Simulation summary

Q: What does r2SCAN meta-GGA give for orthorhombic BiB3O6?
A: The hull distance is 0.0 meV atom⁻¹, the cohesive energy (E_coh) is 6.10 eV atom⁻¹, the volumetric mass density is 6.35 g cm⁻³ and the spin-orbit-corrected formation energy per atom is -2.255 eV atom⁻¹.
In experiments on BiB3O6 (C2), the density is 5.01 g/cm³.

Q: What does r²SCAN+rVV10 give for AgCuInGaTe4 (space group I-4)?
A: The occupation n_5p per Te atom is 4.4 and the centroid of the occupied Te 5p PDOS (E_VBM = 0) is -3.07 eV.

Task: estimate the HSE06 hybrid DFT result for cubic Cs4O12Br (space group Im-3, No. 204).
Answer: max abs(m) in O atomic spheres 0.16 μ_B

Task: estimate the r²SCAN+rVV10 result for orthorhombic AlRbCl4 (space group Pnma, No. 62).
Answer: formation enthalpy -2.10 eV atom⁻¹

Q: What does GW (G0W0 from r²SCAN) give for rhombohedral Sn3Bi2Te6 (space group R-3m, No. 166)?
A: The theoretical bandgap energy is 0.57 eV.

Q: What does r2SCAN meta-GGA give for monoclinic C9H8MgN2O6 (space group Cc, No. 9)?
A: The r2SCAN band gap before spin-orbit correction is 3.72 eV.

Task: estimate the HSE06 hybrid DFT result for cubic LiNa3F4 (space group Pm-3m, No. 221).
Answer: theoretical minimum direct band gap 8.99 eV

Task: estimate the r²SCAN+rVV10 result for Ba2ZnN2(110) on a MgF2(110) substrate.
Answer: work of separation 0.435 J m⁻², shortest interatomic distance across the interface 2.94 Å and interface dipole potential 0.0356 eV